Calculations on CdMgS2 (Pmn21, no. 31) with optB88-vdW yield a theoretical smallest direct gap of 1.887 eV. Calculations on C5H4N6O4 (Pca21, no. 29) with r²SCAN+rVV10 yield a formation energy of -0.01 eV per atom. With r²SCAN+U, we obtain for Nb3V(PO4)6 (P1, no. 1) a magnetic moment of 0.06 μB per atom. With r²SCAN, we obtain for a (110)-oriented MgZn2O3 surface (C2221, no. 20) (12.9 Å film) a surface electron affinity of 4.45 eV. Calculations on Na3GdI3Br3 (R3, no. 146) with r²SCAN+rVV10 yield an other spins edge below the valence band top of 0.04 eV and an other spins edge above the conduction band bottom of 1.03 eV. With HSE06, we obtain for NiCl2·2H2O (C2/m, no. 12) a sizes of the largest moments within atomic spheres (Ni) of 1.69 μB. Calculations on PtSb on c-BN(110) with r²SCAN yield an interface energy of 3.46 J/m². With r²SCAN, we obtain for Ca7Sn3N2 (Cmmm, no. 65) a theoretical band gap with spin-orbit coupling of 0.00 eV. With r²SCAN with HSE06 band edges, we obtain for substitutional lithium on the magnesium site (Li_Mg) in Mg4ZrN4 (P-1, no. 2) (site 2i at 0.24 1.0 0.08) (remark: further charges may be stable) a unpaired electrons (charge 0) of 1 and a unpaired electrons (charge -1) of 0.00. Calculations on C7H4N2O2Se (P21, no. 4) with r²SCAN yield a r2SCAN gap without the coupling of 1.99 eV. Calculations on Na2LiVBr6 (R3, no. 146) with r²SCAN+U+rVV10 yield a nearest neighbours (V–Br) of 2.55 Å, a nearest neighbours (Li–Br) of 2.65 Å and a nearest neighbours (Na–Br) of 2.86 Å. With r²SCAN, we obtain for Sc2MoAl3 (R-3m) an absorption of a small sphere in water (400 to 700 nm) of 16 μm²/μm³ and an absorption of a small sphere in water (700 to 1350 nm) of 6.2 μm²/μm³. Calculations on a neutral carbon vacancy (V_C) in RbCuC2 (P42/mmc, no. 131) (32-atom cell) with AM05 yield a net spin moment of the cell of 2 μB and a largest spin moment on one atom of 1.271 μB. With r²SCAN+rVV10, we obtain for Bi (Im-3m) a states at the Fermi level of 0.62 per eV per atom. Calculations on Ag2Ni3Sn2 (R-3m, no. 166) with MACE-MPA-0 (machine-learned potential) (remark: without LO-TO splitting) yield a highest zone-center phonon of 211 cm⁻¹. With r²SCAN+rVV10 shifted to the HSE06 gap, we obtain for C15H15NO2 (P-1, no. 2) a refractive index at long wavelengths of 1.97, an electronic permittivity of 3.88, a refractive index at 589 nm of 2.22, a birefringence at long wavelengths of 0.750, a birefringence at 589 nm of 1.143 and an onset of direct absorption at 1 per μm of 2.43 eV. With r²SCAN+rVV10, we obtain for FeCo4Al (C2/m, no. 12) a magnetic moment of 1.61 μB per atom. With r²SCAN+rVV10 and r²SCAN, we obtain for Ag2TeSe2S (Cc) a strongest Raman line of 193 cm-1, a strongest Raman line percent of area of 19, a strongest Raman line efficiency of 84000 ×10⁻⁹ per cm per sr, a total Raman efficiency of 430000 ×10⁻⁹ per cm per sr and a mean electronic permittivity of 13.38. Calculations on K3PdRh3O8 (R-3m, no. 166) with r²SCAN yield a formation energy of -1.18 eV per atom. Calculations on C10H14O (Cmc21, no. 36) with r²SCAN+rVV10 yield an electron mass (along a) of 2.8 m_e, an electron mass (along c) of 3.9 m_e and an electron mass (along b) of 5.5 m_e. With r²SCAN+U+rVV10, we obtain for RbHg2MnBr8 (P-1, no. 2) an energy above hull of 49 meV/atom, a density of 5.36 g/cm³ and a formation energy with spin-orbit coupling of -0.885 eV/atom. With HSE06, we obtain for a (311)-oriented Pd3In surface (Pm-3m, no. 221) (4.8 Å film) a density of states within about 0.2 eV of the Fermi level of 0.361 states/eV per atom. Calculations on a (110)-oriented Ir8Cu surface (I4/mmm, no. 139) (11.4 Å film) with PBEsol yield a surface energy of 3.25 J/m². With HSE06, we obtain for NaLiThBr6 (P-31c, no. 163) a theoretical least direct gap of 5.39 eV, a theoretical band gap with spin-orbit coupling of 5.28 eV and a theoretical least direct gap with spin-orbit coupling of 5.32 eV.